DFT results

According to r²SCAN+rVV10, Cs3Hg2CdBr9 (P-3m1) has a NN Cd–Br separation of 2.74 Å, a NN Hg–Br separation of 2.77 Å and a NN Cs–Br separation of 3.90 Å.
At the r2SCAN level, Zn9Cu2Sc (P6/mmm) shows an abs(CQ) for Cu of 9.78 MHz and a highest Cu NQR frequency of 4.89 MHz.
According to r²SCAN+rVV10, Li2O (111) (Fm-3m) grown on NiBr2 (0001) (R-3m) has a work of separation per unit area of 0.289 J/m², a shortest interatomic distance across the interface of 2.79 Å and an interface dipole potential of -1.02 eV.
According to r²SCAN+U, CaFeGe2O6 (C2/c) has a G of 41.9 GPa, an E-modulus of 111 GPa, a Poisson's coefficient ν of 0.33, a density ρ of 4.60 g cm⁻³, a bulk modulus (K) of 106 GPa and a universal anisotropy of 0.82.
According to HSE06, alpha-nickel(II) pyrophosphate (P21/c) has a calculated energy band gap of 4.97 eV.
According to r2SCAN, Hf5ZrC2P2 (Amm2) (+3% biaxial strain in the (100) plane) has a cell volume per atom of 16.6 A^3/atom.
According to r2SCAN, a (110)-oriented Ga3PdRu2 surface (Cmmm) (Pd termination above Ga and, on the other side, Ga termination above Ru, Ga and Ru) has a γ_avg of 1.84 J/m² and a directionally averaged mean tensile surface stress f of 2.0 N/m.
According to r²SCAN + spin-orbit coupling, electrons in K2AgAs (Cmcm) has a Seebeck coefficient at 900 K and a carrier concentration of 1e+18 cm⁻³ of -581 uV/K, a Seebeck coefficient at 900 K and a carrier concentration of 1e+19 cm⁻³ of -385 uV/K, a Seebeck coefficient at 900 K and a carrier concentration of 1e+20 cm⁻³ of -205 uV/K and a Seebeck coefficient at 900 K and a carrier concentration of 1e+21 cm⁻³ of -99 uV/K.
According to r2SCAN, Sc5Y (Cm) has a ⟨V_Bader⟩(Y) of 26.6 Å³ and a ⟨V_Bader⟩(Sc) of 25.2 Å³.
At the HSE12s level, a neutral bromine vacancy defect (site 1 of 2) in AuRb4Br3 (Cmmm) (32-atom cell) shows a calculated maximum gap around the Fermi energy of 2.717 eV, a calculated energy of the lowest unoccupied state relative to the highest occupied state of 0.152 eV, a total spin magnetic moment of the cell of 1 μ_B and a highest spin magnetic moment among all atomic sites of 0.023 μ_B.
According to r2SCAN, SnGaAgO4 (I-4) has a density ρ of 5.243 g cm⁻³, an average distance from each atom to its closest neighbor of 1.933 Å, a lattice parameter along the a axis of 5.156 Å, a lattice parameter c of 8.586 Å and a mean distance d_avg of the 4 nearest atoms from the Ga site of 1.840 Å.
According to r²SCAN+rVV10 with HSE06 band edges, AlAs (110) (F-43m)/AlInAs2 (100) (P-4m2) [zincblende (110)], lattice match 2 (remark: not checked against measurements) has a valence band offset of AlAs with respect to AlInAs2 of -0.52 eV and a conduction band offset of AlAs with respect to AlInAs2 of 0.07 eV.